NiRhPd2 in Cm, #8 by r²SCAN => site moments (Ni) 1.10 μB, site moments (Rh) 0.96 μB
Ag4PdF7 in P1, #1 by r²SCAN => site moments (Pd) 1.29 μB
Rb2MnBr3Cl in Ama2, #40 by r2SCAN+U+rVV10 => site moments (Mn) 4.34 μB, site moments (Cl) 0.03 μB
TlBi2CrO6 in R3, #146 by r2SCAN+U => site moments (Cr) 2.45 μB
Ra2Cu(OH)6 in P2_1/c, #14 by r2SCAN+U => site moments (Cu) 0.70 μB
NbMo2Cr in F-43m, #216 by r²SCAN => site moments (Nb) -0.28 μB, site moments (Cr) 1.22 μB
Sr2MnSbSe5 in Cmc2_1, #36 by r2SCAN+rVV10 => site moments (Mn) 3.88 μB
MgCo6GaC2 in Fm-3m, #225 by r²SCAN => site moments (Mg) -0.06 μB, site moments (Co) 0.99 μB, site moments (Ga) -0.04 μB, site moments (C) -0.03 μB
MnCo2GaN in P4/mmm, #123 by r²SCAN => site moments (Mn) 2.80 μB, site moments (Co) 1.05 μB, site moments (Ga) -0.11 μB
Th6Mn23-type Hf6Co23 by r²SCAN => site moments (Hf) -0.27 μB
C26H22CuN4O10 in P-1, #2 by r2SCAN+rVV10 => site moments (Cu) 0.68 μB
Ti6Fe5Ge in Immm, #71 by r²SCAN => site moments (Ge) 0.06 μB